Calculated properties

At the r²SCAN+rVV10 with HSE06 band edges level, a missing Te atom (VTe) in Y$_{2}$TeSe$_{2}$ in Immm, #71 (growth conditions most conducive to defect formation) (remark: further charges may be stable) shows a defect formation energy E^f for a mid-gap Fermi level of 1.55 eV.